DFT results

A15 Nb3Pb
functional: r²SCAN
hydrostatic bulk modulus: 162 GPa

MnTi2Te6 (No. 164)
functional: r²SCAN+rVV10
hydrostatic bulk modulus: 26.1 GPa

Sn2Si2O7 (No. 2)
functional: r²SCAN
hydrostatic bulk modulus: 101 GPa

Y2Ti4O11 (No. 15)
functional: r²SCAN
hydrostatic bulk modulus: 135 GPa

Ga2SbP (P-4m2)
functional: r²SCAN+rVV10
hydrostatic bulk modulus: 69.3 GPa

La2Ti3O9 (No. 2)
functional: r²SCAN
hydrostatic bulk modulus: 127 GPa

Zn4P6N12Te (No. 217)
functional: r²SCAN
hydrostatic bulk modulus: 167 GPa

La5Sn2NTe (P4/mmm)
functional: r²SCAN+rVV10
hydrostatic bulk modulus: 61.8 GPa

Nb9WO25 (No. 5)
functional: r²SCAN+U
hydrostatic bulk modulus: 162 GPa

Ga5As2PS3 (No. 25)
functional: r²SCAN
hydrostatic bulk modulus: 52.8 GPa

Er12Re5C15 (No. 189)
functional: r²SCAN
hydrostatic bulk modulus: 145 GPa

Zr4Pd2In5 (No. 10)
functional: r²SCAN
hydrostatic bulk modulus: 97.2 GPa

CeRh2Ge2 (No. 139)
functional: r²SCAN
hydrostatic bulk modulus: 120 GPa